CaSe (calcium selenide) (P6_3/mmc, no. 194), (11-24) slab
functional: r²SCAN
surface energy: 0.7 J/m²